DFT results

compound	symmetry	method	result
sylvanite AgAuTe4	-	r2SCAN+rVV10	shortest Au–Te distance 2.68 angstrom; shortest Ag–Te distance 2.76 angstrom
rhombohedral Cs5CuBi2 intermetallic	R-3m	r2SCAN+rVV10	shortest Cu–Bi distance 2.55 angstrom; shortest Cs–Cu distance 3.80 angstrom; shortest Cs–Bi distance 3.85 angstrom; first-neighbor distance r(Cs–Cs) 3.99 angstrom
monoclinic calcium niobium tungsten oxide CaNbWO6	Pc	r2SCAN+U	shortest Nb–O distance 1.89 angstrom; shortest W–O distance 1.89 angstrom; shortest Ca–O distance 2.25 angstrom
monoclinic potassium nickel neptunium oxide K2NiNp3O12	C2/m	r2SCAN	shortest Np–O distance 1.87 angstrom; shortest Ni–O distance 1.99 angstrom; shortest K–O distance 2.81 angstrom
Sc2RhPdAl4	Amm2	r2SCAN	shortest Rh–Al distance 2.51 angstrom; shortest Pd–Al distance 2.52 angstrom; shortest Sc–Rh distance 2.67 angstrom; shortest Sc–Pd distance 2.71 angstrom
monoclinic cobalt germanide Co2Ge3	C2/c	r2SCAN	shortest Co–Ge distance 2.26 angstrom
monoclinic La4SbSeS2	P2/m	r2SCAN+rVV10	shortest La–S distance 2.94 angstrom; shortest La–Se distance 3.11 angstrom; shortest La–Sb distance 3.16 angstrom
monoclinic potassium lithium yttrium chloride KLiYCl5	C2/c	r2SCAN+rVV10	shortest Li–Cl distance 2.33 angstrom; shortest Y–Cl distance 2.63 angstrom; shortest K–Cl distance 3.07 angstrom
monoclinic uranium neptunium hafnium nitride U2NpHfN4	P2/m	r2SCAN	shortest Hf–N distance 2.26 angstrom; shortest U–N distance 2.38 angstrom; shortest Np–N distance 2.44 angstrom
cubic CrRhAl2 intermetallic	Fm-3m	r2SCAN	shortest Cr–Al distance 2.61 angstrom; shortest Rh–Al distance 2.61 angstrom
tetragonal SrPd2Sn2 intermetallic	I4/mmm	r2SCAN	shortest Pd–Sn distance 2.65 angstrom; shortest Sr–Pd distance 3.58 angstrom
orthorhombic Ni8Si2As	Immm	r2SCAN	shortest Ni–Si distance 2.31 angstrom; shortest Ni–As distance 2.42 angstrom
orthorhombic ZnNi2TeO6	Pnnm	r2SCAN+U	shortest Zn–O distance 1.80 angstrom; shortest Te–O distance 1.92 angstrom; shortest Ni–O distance 2.03 angstrom
rhombohedral Li2Ni3AsO8	R-3	r2SCAN+U	shortest As–O distance 1.84 angstrom; shortest Ni–O distance 1.88 angstrom; shortest Li–O distance 1.95 angstrom
Li2NiSiO4	Pc	r2SCAN+U	shortest Si–O distance 1.63 angstrom; shortest Li–O distance 1.90 angstrom; shortest Ni–O distance 1.95 angstrom
orthorhombic CuAu3Al intermetallic	Cmcm	r2SCAN	shortest Au–Al distance 2.66 angstrom; shortest Cu–Au distance 2.67 angstrom
orthorhombic SrPd5Ag7 intermetallic	Imm2	r2SCAN	shortest Pd–Ag distance 2.70 angstrom; first-neighbor distance r(Pd–Pd) 2.70 angstrom; first-neighbor distance r(Ag–Ag) 2.77 angstrom; shortest Sr–Ag distance 3.20 angstrom
orthorhombic scandium tin bismuth nitride Sc4SnBiN	Cmcm	r2SCAN	shortest Sc–N distance 2.19 angstrom; shortest Sc–Sn distance 3.02 angstrom; shortest Sc–Bi distance 3.03 angstrom
tetragonal lanthanum gold nitride LaAuN	I4/mmm	r2SCAN	shortest Au–N distance 2.21 angstrom; shortest La–N distance 2.35 angstrom
monoclinic calcium niobium oxide CaNb10O18	Pc	r2SCAN	shortest Nb–O distance 1.93 angstrom; shortest Ca–O distance 2.45 angstrom
tetragonal Sr2NiIr3Ga4 intermetallic	P-4m2	r2SCAN	shortest Ir–Ga distance 2.47 angstrom; shortest Ni–Ga distance 2.47 angstrom; shortest Sr–Ga distance 3.27 angstrom
triclinic C8H18N3OP	P-1	r2SCAN+rVV10	shortest H–N distance 1.02 angstrom; shortest C–H distance 1.09 angstrom; shortest C–N distance 1.46 angstrom; shortest P–O distance 1.49 angstrom
orthorhombic UO2Br2	Pnma	r2SCAN	shortest U–O distance 1.74 angstrom; shortest U–Br distance 2.90 angstrom
monoclinic YSe2Cl2	C2/m	r2SCAN+rVV10	first-neighbor distance r(Se–Se) 2.27 angstrom; shortest Y–Cl distance 2.61 angstrom